Computed values

| Compound | Symmetry | Case | Method | Remark | Result |
|---|---|---|---|---|---|
| C9H10N4O3 | P-1 | - | r2SCAN+rVV10 | - | electron density of states mass 5.0 m_e; effective density of conduction states at 300 K 2.8e+20 per cm³; distance to the next conduction band 0.17 eV; hole mass 10 m_e; hole density of states mass 11 m_e; effective density of valence states at 300 K 8.7e+20 per cm³ |
| Al2TeSe4 | I4/m | -3% uniaxial strain along [110], other dimensions held | DFT-PBEsol | - | lowest optical phonon at the zone centre (negative if imaginary) 93.09 cm⁻¹; mean electronic relative permittivity 10.08; long-wavelength refractive index (mean over directions) 3.175 |
| Sr2ZnO3(101) slab | Pnma | Sr termination above 2 O and Sr, from the bulk band edges | DFT (r2SCAN) | - | surface electron affinity -0.58 eV |
| CdSnS2 | P63mc | - | r2SCAN+rVV10 | - | lowest optical phonon at the zone centre (negative if imaginary) 22.18 cm⁻¹ |
| Ni2Rh7Ir2 | P-1 | - | DFT (r2SCAN) | metallic, and in good metals electrons carry most of the heat | bulk over shear modulus 1.86; longitudinal sound speed 5.85 km/s; transverse sound speed 3.27 km/s; mean sound speed 3.64 km/s; Debye temperature 457 K; minimum lattice thermal conductivity 1.2 W/(m K) |
| Sc6Mg5Sn | Cmmm | - | DFT (r2SCAN) | - | resistivity times mean free path along worst axis 31.5 ×10⁻¹⁶ Ω m² |
| full-Heusler Co2FeGe | - | - | DFT (r2SCAN) | - | shear modulus 103 GPa; Young's modulus 265 GPa; Poisson ratio 0.29; density 8.82 g/cm³; hydrostatic bulk modulus 212 GPa; universal anisotropy index 0.63 |
| PaUSbN2 | I4mm | - | DFT (r2SCAN) | - | sizes of spin moments (with spin-orbit coupling, U) 1.48 μB; net spin moment (with spin-orbit coupling) 1.89 μB per formula unit |
| Cs2MgI2Cl2 | I4/mmm | uniaxial [100] strain of -0.75% | r2SCAN+D3(BJ)-ATM | - | lowest optical phonon at the zone centre (negative if imaginary) 37.48 cm⁻¹; mean electronic relative permittivity 3.037; long-wavelength refractive index (mean over directions) 1.743 |
| film of P-3m1 Mg3Sb2(0001) on Fd-3m Si(111) | - | - | r2SCAN+rVV10 with HSE06 band edges | - | valence offset (film less substrate) 0.473 eV |
| F-43m AlP(110)/Pnnm RuAs2(010) | - | - | r2SCAN+rVV10 | - | work of separation 1.75 J/m²; shortest distance across 2.48 Å; interface dipole 0.211 eV |
| Ti2TaNbBi2 | P4mm | m/n superlattice, m = 1, n = 1 | DFT-PBEsol | - | formation energy -0.01 eV per atom |